DFT results

1. Na₂SrCl₄ (Cmcm): HSE06 calculated band-gap energy 6.48 eV
2. RbTl2TaF8 (P2/m): r²SCAN calculated band-gap energy 3.49 eV
3. CdIn₂SnO₆ (R3), -1.5% axial strain in the [11̄00] direction: HSE06 calculated band-gap energy 2.59 eV
4. Nb₄FeSi (P4/mcc): r²SCAN calculated band-gap energy 0.00 eV
5. CdSnAsSb (Cm): HSE06 calculated band-gap energy 0.00 eV
6. MnN2S2 (P-1): HSE06 calculated band-gap energy 0.99 eV
7. RuIr₃O₈ (Immm): r²SCAN calculated band-gap energy 0.00 eV
8. LuPd₅As (P4/mmm): HSE06 calculated band-gap energy 0.00 eV